DFT results

formula	symmetry	method	result
MgNiIrSn	I-4m2	r2SCAN	energy of formation -0.29 eV/atom
HgZnS2	Pmn2_1	r2SCAN	r2SCAN gap without the coupling 0.87 eV
Hf2Rh	P-3m1	PBEsol	lowest optical phonon at the zone centre (negative if imaginary) 93.64 cm⁻¹
(H3O)BePO4	Pna2_1	r2SCAN	energy above hull 12 meV/atom; cohesive energy 4.76 eV/atom; density 2.35 g/cm³